{"compound": "PbCl2-type barium bromochloride", "method": "r2SCAN+rVV10", "magnitude of the Br quadrupole coupling constant [MHz]": 33.7, "highest-frequency Br NQR line [MHz]": 16.9, "zz component of the Cl electric-field-gradient tensor in its principal axis system [×10²¹ V/m²]": 1.79, "chlorine electric field gradient (EFG) asymmetry parameter": 0.01, "magnitude of the Cl quadrupole coupling constant [MHz]": 3.53, "highest-frequency Cl NQR line [MHz]": 1.76}
{"compound": "cubic ZnSe(110)/cubic Ge(110) interface, lattice match 2", "method": "r2SCAN+rVV10", "ideal work of adhesion [J/m^2]": 1.07, "min. cross-interface atomic distance [angstrom]": 2.39, "interface dipole potential step [eV]": 0.03}
{"compound": "Ca3Sc3Sn2TaO14", "space_group": "P321", "system": "at 3 GPa", "method": "r2SCAN", "V/N [Å^3/atom]": 13.7}
{"compound": "Ag7O11N", "space_group": "Fmm2, #42", "method": "r2SCAN", "color coordinate L*": 70, "CIE 1976 a* coordinate": -7, "colour coordinate b*": -1, "C* value in CIELAB color space": 8}